cubic ordered Mg₀.₇₅Hg₀.₂₅Se [P4̄3m, #215] / GGA-PBEsol / theoretical band gap: 1.3 eV
chalcopyrite ZnGeP2 [I-42d] / HSEsol / theoretical band gap: 1.8 eV; vs measured: band gap 2.2 eV (chalcopyrite, 298 K)
tetragonal CaRuC [P4/nmm, #129] / HSE / theoretical band gap: 0.0 eV
KTP-type thallium titanyl phosphate / HSE06+D3 (remark: D3 may have made this false) / theoretical band gap: 4.1 eV
monoclinic PdC₁₀N₂H₁₀Cl₄ [C2/m, #12] / r²SCAN+rVV10 / theoretical band gap: 1.4 eV
orthorhombic Cs₂AgNbS₄ [Fddd, #70] / HSE / theoretical band gap: 3.2 eV
8-MnP4 [C2/c] / HSE / theoretical band gap: 1.6 eV; vs measured: band gap 0.28 eV (monoclinic 8-layer (8L), single crystal, thermal gap, twice the resistivity activation energy, resistivity vs temperature)
cubic MgIrSn [F4̄3m, #216] / r²SCAN / theoretical band gap: 0.0 eV
GdNpO5 [C2/c] / HSE / theoretical band gap: 3.0 eV
tetragonal LaHgAsO [P4/nmm, #129] / DD-RSH-CAM / theoretical band gap: 1.0 eV
tetragonal Hf₄NiGa [I422, #97] / HSE / theoretical band gap: 0.0 eV
BeCd2SeTe2 [Imm2], (010) surface, 8.5 Å film / HSE / theoretical band gap: 2.0 eV
NiP2TeO8 [P21/m] / r²SCAN+U / theoretical band gap: 3.8 eV
orthorhombic CN [Pnnm, #58], +1% uniaxial strain along [010] / GGA-PBEsol / theoretical band gap: 3.8 eV
orthorhombic LaV₃O₉ [C222₁, #20] / r²SCAN / theoretical band gap: 3.0 eV
pyrite-type GeN₂, +1% biaxial strain in the (001) plane / HSE / theoretical band gap: 3.6 eV
RbTmSnBr6 [P312] / HSE (remark: 4f levels left out) / theoretical band gap: 4.3 eV
rocksalt yttrium nitride, -1% biaxial strain in the (111) plane / evGW0@r²SCAN / theoretical band gap: 0.8 eV; vs measured: unstrained YN (Fm-3m): band gap 1.5 eV
orthorhombic BaSr₄U₃O₁₄ [Cmce, #64] / HSE / theoretical band gap: 4.1 eV
La2Tl2SSe3 [P3m1], on the lattice of Y2Tl2SSe3 / r²SCAN / theoretical band gap: 1.6 eV
Mn2RhSe4 [Cm] / HSE / theoretical band gap: 0.0 eV
rhombohedral SrPtZn₂ [R3m, #160] / r²SCAN / theoretical band gap: 0.0 eV
tetragonal Ti₂NiIr₂CuGa₂ [P4̄m2, #115] / r²SCAN / theoretical band gap: 0.0 eV
monoclinic Ca₃UNp₂N₆ [C2/m, #12] / HSE / theoretical band gap: 0.3 eV